Computed values

MnTaNbO₆ (space group P2₁2₁2)
functional: HSE06
computed least direct gap: 3.87 eV
density: 6.64 g/cm³
energy above competing phases: -1 meV/atom

YAu₂Zn₅ (space group Immm), +0.75% (001) biaxial strain
functional: GGA-PBEsol
volume: 17.4 Å³ per atom

9R-barium ruthenate, sodium on the barium site (site 2 of 2), 1 of 6 replaced
functional: r²SCAN
density of states within about 0.4 eV of the Fermi level: 0.587 states/eV per atom

W3Rh5 (space group Amm2)
functional: r²SCAN
elastic constant (C44): 144 GPa
elastic constant (C55): 146 GPa
elastic constant (C66): 137 GPa

Ta3W (space group Pm-3n)
functional: r²SCAN
density: 16.97 g/cm³
energy above competing phases: 82 meV/atom
cohesive energy: 7.94 eV/atom
states at Fermi level: 1.22 per eV per atom

ordered TaW₀.₅Mo₁.₅ (space group Cmmm)
functional: r²SCAN
states at the Fermi level per eV per atom of its element (Ta 5d): 0.29
states at the Fermi level per eV per atom of its element (W 5d): 0.24
states at the Fermi level per eV per atom of its element (Mo 4d): 0.46

Ti₇S₁₂ (space group P1̄)
functional: r²SCAN
elastic constant (C11): 159 GPa
elastic constant (C12): 34.5 GPa
elastic constant (C13): 26.7 GPa
elastic constant (C22): 159 GPa
elastic constant (C23): 29.4 GPa
elastic constant (C33): 92.1 GPa

Sr₂Cd₄AlInSi₂ (space group C2)
functional: r²SCAN
formation energy: -0.29 eV per atom

Ba₃Ag (space group P4/mmm)
functional: r²SCAN
field gradient's asymmetry (Ag): 0.00

iron monostannide (space group Pmma)
functional: r²SCAN
nearest neighbours (Fe–Fe): 2.53 Å
nearest neighbours (Fe–Sn): 2.63 Å

LaNiBi (space group F-43m)
functional: r²SCAN
electronic permittivity: 20.7
ionic permittivity: 3.36
refractive index: 4.55
birefringence: 0.000
reflectance below the gap: 0.409
electronic polarisability: 15.6 Å³ per formula unit

La₄AsSe₃ (space group Cmmm)
functional: r2SCAN+rVV10
states at the Fermi level per eV per atom of its element (La 5d): 0.71
states at the Fermi level per eV per atom of its element (La 4f): 0.16
states at the Fermi level per eV per atom of its element (As 4s): 0.002
states at the Fermi level per eV per atom of its element (As 4p): 0.073
states at the Fermi level per eV per atom of its element (Se 4p): 0.061